Calculated properties

Ag$_2$Te$_2$Se (space group #166) was studied in r²SCAN+rVV10, where its magnetization M equals 0.0 μB/atom.